Computed values

| Formula | Space group | Case | Method | Remark | Result |
|---|---|---|---|---|---|
| SrCaF<sub>4</sub> | R-3m, no. 166 | F monovacancy, 6c lattice site at (0, 0, 0.13) in reduced coordinates | r²SCAN with HSE06 band edges | - | zero-phonon transition energy for hole capture by the q = 0 defect 7.52 eV; Franck–Condon shift for hole capture at charge 0 1.77 eV; mean phonon energy E<sub>ph</sub> for capture of a hole by the 0 charge state 36 meV; lower bound on the HR factor for hole capture at charge 0 49.0; classical barrier for nonradiative hole capture in charge state 0 4.68 eV; PL peak position for radiative hole capture by the 0 charge state 5.75 eV |
| NbMoW<sub>5</sub> | Cm, no. 8 | - | PBEsol | - | cell volume per atom 16 A^3/atom |
| Sr<sub>3</sub>In<sub>2</sub>Ge<sub>3</sub>O<sub>12</sub> | Ia-3d, no. 230 | temperature: 600 K | r2SCAN | - | median mean free path of heat carriers 34 nm; median group speed of heat-conducting phonon modes 3.0 km s⁻¹; thermal-conductivity-weighted median phonon lifetime 9.4 ps |
| La<sub>3</sub>Y<sub>2</sub>Sn<sub>3</sub> | P6<sub>3</sub>/mcm, no. 193 | - | r2SCAN | - | V<sub>zz</sub> at the La nucleus -10.6 ×10²¹ V/m²; lanthanum electric field gradient (EFG) asymmetry parameter 0.35; unsigned quadrupole coupling constant (QCC) of La 52.8 MHz; highest NQR transition frequency for La 11.2 MHz; V<sub>zz</sub> at the Y nucleus 0.24 ×10²¹ V/m²; yttrium electric field gradient (EFG) asymmetry parameter 0.00 |
| ScZrPt<sub>2</sub>Sn<sub>2</sub> | R3m, no. 160 | - | r2SCAN | - | unsigned quadrupole coupling constant (QCC) of Zr 3.77 MHz; highest NQR transition frequency for Zr 1.13 MHz |
| Hf<sub>5</sub>SnSb<sub>2</sub>(101) | I4/mcm, no. 140 | film 10.0 angstroms in thickness | PBEsol | - | E<sub>vac</sub> − E<sub>F</sub> 4.0 eV |
| HgCdS2 | P3m1 | - | r²SCAN+rVV10 | - | C11 82.9 GPa; C12 55.6 GPa; C13 47.5 GPa; C33 93.1 GPa; C44 12.2 GPa; C14 0.0 GPa |
| Rb<sub>2</sub>TeSe<sub>2</sub> | Cmc2<sub>1</sub>, no. 36 | - | r²SCAN+rVV10 | - | E(VB) − E(VB−1) 0.27 eV |
| a-O<sub>0.6667</sub>Zr<sub>0.3333</sub> | - | C interstitial, avg. over sites | HSE06 | this method missed its lab check; a learned potential made the glass | vertical transition level (-1 → -2) relative to the valence band maximum 4.70 eV; energy separation from the vertical -1 → -2 level up to the conduction band edge 0.51 eV; vertical transition level (-2 → -1) relative to the valence band maximum 2.40 eV; energy separation from the vertical -2 → -1 level up to the conduction band edge 2.81 eV; vertical transition level (-3 → -2) relative to the valence band maximum 2.09 eV; energy separation from the vertical -3 → -2 level up to the conduction band edge 3.12 eV |
| ThNH(0001) | R-3m, no. 166 | - | r2SCAN | - | surface energy 0.5 J m⁻² |
| C<sub>14</sub>H<sub>15</sub>N<sub>3</sub> | Cc, no. 9 | - | HSE06 | - | calculated E<sub>gap</sub> 4.4 eV |
| Li<sub>2</sub>CoO<sub>2</sub> | P-3m1, no. 164 | - | r²SCAN+U | - | cell volume per atom 9 A^3/atom |